Calculated properties

Q: What does DFT-PBEsol give for monoclinic Y<sub>4</sub>Te<sub>3</sub>SeS<sub>3</sub> [C2, monoclinic]?
A: The cell volume (22 atoms) is 598.3 Å³.

Task: estimate the CHGNet 0.3.0 (machine-learned potential) result for hexagonal PdNiSi [P-62m, hexagonal] (remark: doubtful: it relaxed to a cell whose proportions differ from the given one's by over 8%).
Answer: cell volume 115.6 Å³ and number of formula units Z 3

Task: estimate the vdW-DF3-opt2 result for orthorhombic Mg<sub>2</sub>Cd<sub>2</sub>ZnSe<sub>5</sub> [Imm2, orthorhombic].
Answer: cell volume 532.7 Å³, number of formula units Z 2 and volume per atom 26.63 Å³

Task: estimate the r2SCAN+D4 result for monoclinic Ga<sub>2</sub>S<sub>3</sub>.
Answer: cell volume 429.4 Å³ and number of atoms in the cell 20

Q: What does SevenNet-0+D3(BJ) (machine-learned potential) give for triclinic Ba<sub>2</sub>CaB<sub>2</sub>Te<sub>2</sub>Se<sub>4</sub> [P-1, triclinic]?
A: The cell volume is 315.7 Å³ and the number of atoms in the cell is 11.

Q: What does PBE0 give for Th3P4-type La<sub>3</sub>Se<sub>4</sub>?
A: The cell volume is 744.5 Å³ and the number of formula units Z is 4.

Q: What does DFT (r2SCAN) give for monoclinic Sc<sub>6</sub>InSe<sub>2</sub>S<sub>7</sub> [C2/m, monoclinic]?
A: The cell volume is 765.1 Å³, the number of atoms in the cell is 32 and the volume per atom is 23.91 Å³.

Q: What does PET-OMAD-S (machine-learned potential) give for tetragonal MgCdSeS [I4<sub>1</sub>md, tetragonal]?
A: The cell volume is 320.5 Å³ and the number of formula units Z is 4.

Q: What does hybrid DFT (HSE06) give for trigonal Hf<sub>3</sub>ZrN<sub>2</sub>Te<sub>2</sub> [P3m1, trigonal]?
A: The cell volume is 136.6 Å³ and the number of formula units Z is 1.

Task: estimate the PET-OMat-S (machine-learned potential) result for Pt5Ru [Cmmm].
Answer: cell volume 183.6 Å³ and number of atoms in the cell 12

Task: estimate the DFT (r2SCAN) result for orthorhombic ScHf<sub>2</sub>Pt<sub>3</sub>SnGeBi [Imm2, orthorhombic].
Answer: cell volume (Z = 2) 379.8 Å³

Q: What does r2SCAN+rVV10 give for rhombohedral BaCaPI [R3m, rhombohedral]?
A: The cell volume (hexagonal axes) is 411.2 Å³ and the number of atoms in the cell is 12.